DFT results

formula  method  band offset VBM(film) − VBM(substrate) [eV]
F-43m BeTe(100) on F-43m AlAs(100), fit 2  r²SCAN+rVV10  0.73